First-principles data

orthorhombic HOF (P2₁2₁2₁) by HSE06+D3 → cell volume (12 atoms) 132.7 Å³, volume per atom 11.06 Å³